First-principles data

| compound | space group | theory | result |
|---|---|---|---|
| C14H13BrHgI2N4 | #2 | r²SCAN+rVV10 | per-atom electron population of the occupied H(1s) states 0.7; occupied H 1s band center relative to the valence band maximum -6.11 eV; per-atom electron population of the occupied I(5p) states 5.6; occupied I 5p band center relative to the valence band maximum -0.66 eV; per-atom electron population of the occupied Br(4p) states 5.0; occupied Br 4p band center relative to the valence band maximum -2.28 eV |
| HfBeRb2Se4 | #70 | r²SCAN+rVV10 | per-atom electron population of the occupied Rb(4p) states 6.0; occupied Rb 4p band center relative to the valence band maximum -10.72 eV; per-atom electron population of the occupied Hf(5d) states 2.8; per-atom electron population of the occupied Se(4p) states 4.7; occupied Se 4p band center relative to the valence band maximum -1.82 eV |
| Al6YLa | #160 | r2SCAN | per-atom electron population of the occupied La(5d) states 2.7; La 5d-band center vs. EF (occupied states) -2.11 eV; per-atom electron population of the occupied La(4f) states 0.1; La 4f-band center vs. EF (occupied states) -1.36 eV; per-atom electron population of the occupied Y(4d) states 2.4; Y 4d-band center vs. EF (occupied states) -1.97 eV |
| MgNi2Fe3SbP6O24 | #1 | r²SCAN+U | per-atom electron population of the occupied Ni(3d) states 8.2; occupied Ni 3d band center relative to the valence band maximum -5.07 eV; per-atom electron population of the occupied Fe(3d) states 6.0; occupied Fe 3d band center relative to the valence band maximum -4.60 eV; per-atom electron population of the occupied Sb(5s) states 0.7; occupied Sb 5s band center relative to the valence band maximum -12.36 eV |
| Ga9ZnY2 | #123 | r2SCAN | per-atom electron population of the occupied Y(4d) states 2.4; Y 4d-band center vs. EF (occupied states) -2.76 eV; per-atom electron population of the occupied Zn(3d) states 9.9; Zn 3d-band center vs. EF (occupied states) -8.02 eV; per-atom electron population of the occupied Ga(4s) states 1.2; Ga 4s-band center vs. EF (occupied states) -6.03 eV |
| PtCoSc2C | #123 | r2SCAN | per-atom electron population of the occupied Sc(3d) states 1.8; Sc 3d-band center vs. EF (occupied states) -2.75 eV; per-atom electron population of the occupied Co(3d) states 7.6; Co 3d-band center vs. EF (occupied states) -2.62 eV; per-atom electron population of the occupied Pt(5d) states 9.1; Pt 5d-band center vs. EF (occupied states) -3.38 eV |
| IrPaRbO6 | #74 | r2SCAN | per-atom electron population of the occupied Rb(4p) states 6.0; occupied Rb 4p band center relative to the valence band maximum -9.91 eV; per-atom electron population of the occupied Pa(6d) states 1.6; occupied Pa 6d band center relative to the valence band maximum -3.32 eV; per-atom electron population of the occupied Pa(5f) states 1.5; occupied Pa 5f band center relative to the valence band maximum -2.00 eV |
| K2SCl4 | #139 | r²SCAN+rVV10 | per-atom electron population of the occupied K(3p) states 6.0; occupied K 3p band center relative to the valence band maximum -12.28 eV; per-atom electron population of the occupied S(3p) states 3.8; per-atom electron population of the occupied Cl(3p) states 5.5; occupied Cl 3p band center relative to the valence band maximum -2.36 eV |
| Bi6Ca5O8Cl12 | #71 | r2SCAN | per-atom electron population of the occupied Bi(6s) states 1.8; occupied Bi 6s band center relative to the valence band maximum -7.97 eV; per-atom electron population of the occupied Bi(6p) states 1.4; occupied Bi 6p band center relative to the valence band maximum -3.10 eV; per-atom electron population of the occupied O(2p) states 5.0; occupied O 2p band center relative to the valence band maximum -2.19 eV |
| Sr(N3)F | P21/m | r2SCAN | per-atom electron population of the occupied N(2p) states 3.3; occupied N 2p band center relative to the valence band maximum -4.12 eV; per-atom electron population of the occupied F(2p) states 5.8; occupied F 2p band center relative to the valence band maximum -2.82 eV |
| GaInMg6 | #123 | r2SCAN | per-atom electron population of the occupied Ga(4p) states 3.5; Ga 4p-band center vs. EF (occupied states) -2.43 eV |
| Sr6Sb2AsP | #14 | r²SCAN+rVV10 | per-atom electron population of the occupied Sb(5s) states 1.8; occupied Sb 5s band center relative to the valence band maximum -7.75 eV; per-atom electron population of the occupied Sb(5p) states 4.9; occupied Sb 5p band center relative to the valence band maximum -0.84 eV; per-atom electron population of the occupied As(4s) states 1.8; occupied As 4s band center relative to the valence band maximum -9.02 eV |
| HfTl2Br4F2 | #12 | r²SCAN+rVV10 | per-atom electron population of the occupied Br(4p) states 5.3; occupied Br 4p band center relative to the valence band maximum -1.51 eV; per-atom electron population of the occupied F(2p) states 5.5; occupied F 2p band center relative to the valence band maximum -3.69 eV |
| Zn2NaRbP2 | #164 | r2SCAN | per-atom electron population of the occupied Rb(4p) states 6.0; occupied Rb 4p band center relative to the valence band maximum -12.14 eV; per-atom electron population of the occupied Zn(3d) states 10; occupied Zn 3d band center relative to the valence band maximum -7.14 eV; per-atom electron population of the occupied P(3p) states 4.8; occupied P 3p band center relative to the valence band maximum -2.22 eV |
| AlPd5Te | #123 | r2SCAN | per-atom electron population of the occupied Te(5p) states 4.1; Te 5p-band center vs. EF (occupied states) -4.93 eV |
| MnZnLi4O6 | #5 | r²SCAN+U | per-atom electron population of the occupied Zn(3d) states 9.7; occupied Zn 3d band center relative to the valence band maximum -5.84 eV; per-atom electron population of the occupied Mn(3d) states 4.8; occupied Mn 3d band center relative to the valence band maximum -3.31 eV; per-atom electron population of the occupied O(2p) states 5.1; occupied O 2p band center relative to the valence band maximum -2.15 eV |
| C9H9N3O6RbS2V | #2 | r²SCAN+rVV10 | per-atom electron population of the occupied S(3p) states 4.1; occupied S 3p band center relative to the valence band maximum -2.57 eV |
| AsTe | #164 | r²SCAN+rVV10 | per-atom electron population of the occupied As(4s) states 1.9; As 4s-band center vs. EF (occupied states) -11.15 eV; per-atom electron population of the occupied As(4p) states 3.1; As 4p-band center vs. EF (occupied states) -4.34 eV; per-atom electron population of the occupied Te(5s) states 1.9; Te 5s-band center vs. EF (occupied states) -11.62 eV |
| La2Ni3AgSi4 | P-4m2 | r2SCAN | per-atom electron population of the occupied Ag(4d) states 9.6; Ag 4d-band center vs. EF (occupied states) -5.73 eV; per-atom electron population of the occupied Si(3p) states 3.0; Si 3p-band center vs. EF (occupied states) -3.10 eV |
| C2H6N4NaO4P | #15 | r²SCAN+rVV10 | per-atom electron population of the occupied N(2p) states 4.2; occupied N 2p band center relative to the valence band maximum -4.86 eV; per-atom electron population of the occupied H(1s) states 0.5; occupied H 1s band center relative to the valence band maximum -7.29 eV |
| Ni2Y6Te | #71 | r2SCAN | per-atom electron population of the occupied Y(4d) states 2.1; Y 4d-band center vs. EF (occupied states) -1.61 eV; per-atom electron population of the occupied Ni(3d) states 8.8; Ni 3d-band center vs. EF (occupied states) -2.08 eV; per-atom electron population of the occupied Te(5s) states 1.7; Te 5s-band center vs. EF (occupied states) -12.72 eV |
| CdSrBaSb2 | #36 | r²SCAN+rVV10 | per-atom electron population of the occupied Sb(5p) states 4.8; occupied Sb 5p band center relative to the valence band maximum -1.61 eV |
| Ni5B2 | #15 | r2SCAN | per-atom electron population of the occupied Ni(3d) states 8.8; Ni 3d-band center vs. EF (occupied states) -2.17 eV; per-atom electron population of the occupied B(2p) states 2.8; B 2p-band center vs. EF (occupied states) -4.82 eV |
| BiPd2BaAs | #11 | r2SCAN | per-atom electron population of the occupied Bi(6p) states 3.7; Bi 6p-band center vs. EF (occupied states) -2.81 eV; per-atom electron population of the occupied As(4s) states 1.8; As 4s-band center vs. EF (occupied states) -10.87 eV; per-atom electron population of the occupied As(4p) states 3.8; As 4p-band center vs. EF (occupied states) -3.09 eV |